{"formula": "SnSb (tin antimonide)", "sg": "P-3m1, trigonal", "xc": "r2SCAN+rVV10", "highest vibration at Γ, without the longitudinal shift [cm⁻¹]": 144}
{"formula": "Cs2AgScCl6", "sg": "Fm-3m, cubic", "xc": "r2SCAN+rVV10", "highest vibration at Γ, without the longitudinal shift [cm⁻¹]": 306, "strongest Raman line between 120 and 400 cm⁻¹ [cm⁻¹]": 306, "scattering efficiency of the strongest Raman line between 120 and 400 cm⁻¹ [10⁻⁹ per cm and steradian]": 233.5, "scattering efficiency of all the Raman lines between 120 and 400 cm⁻¹, longitudinal ones aside [10⁻⁹ per cm and steradian]": 316.3, "share of the strongest Raman line between 120 and 400 cm⁻¹ in the area of all above 50 cm⁻¹, longitudinal ones aside [%]": 72}